DFT results

r²SCAN gives columbite O2Ti a static dielectric constant of 65. In the lab, O2Ti (rutile, P42/mnm) shows a static permittivity of 100 (static).

r²SCAN predicts that monoclinic potassium copper hydride (KCuH2) in C2/m (+1% [001] uniaxial strain) has a static dielectric constant of 9.

r2SCAN and HSE06 gives K3GdSi2O7 in P63/mcm a static dielectric constant of 8.

r²SCAN gives monoclinic sodium titanium oxide (Na2Ti4O9) in C2/m (remark: has imaginary modes) a static dielectric constant of 24.

r2SCAN+D3(BJ)-ATM gives trigonal Al2CaGe2O8 in P-3 a static dielectric constant of 7.

r2SCAN+rVV10 and HSE06 gives triclinic AgAs2F12 in P-1 a static dielectric constant of 5.

r²SCAN gives rhombohedral barium calcium palladium oxide (Ba3CaPdO6) in R-3c a static dielectric constant of 14.

PBEsol predicts that trigonal Cs6OPo2 in P-3m1 has a static dielectric constant of 12.

SOGGA11 gives tetragonal ordered Al0.5In0.5N in P-4m2 (+3% [100] uniaxial strain, lateral dimensions fixed) (remark: doubtful) a static dielectric constant of 11.

r2SCAN and r2SCAN+rVV10 predicts that orthorhombic calcium zinc bismuth antimonide (Ca2ZnBiSb) in Cmc21 has a static dielectric constant of 22.

r²SCAN gives triclinic Bi3InO12Sb4 in P1 a static dielectric constant of 24.

r²SCAN gives zinc-blende BP in F-43m a static dielectric constant of 9. In experiments on it, the static permittivity is 11 (cubic, 298 K).

r2SCAN+U and HSE06 predicts that trigonal gallium chromium oxide (Ga2Cr4O9) in P-3c1 has a static dielectric constant of 11.

r2SCAN+D3(BJ) gives monoclinic BrClH2K4 in P2/m (at p = 4 GPa) a static dielectric constant of 5.

r2SCAN+D3(BJ)-ATM predicts that rhombohedral gallium oxide (Ga2O3) in R-3 has a static dielectric constant of 14. Experiment gives Ga2O3 (β, monoclinic, C2/m) a static permittivity of 10.

r2SCAN and r2SCAN+rVV10 predicts that trigonal MgSb4Se7 in P-3m1 has a static dielectric constant of 87.